Task: estimate the GFN1-xTB (tight binding) result for wurtzite GaAs.
Answer: cell volume 96.31 Å³ and number of formula units Z 2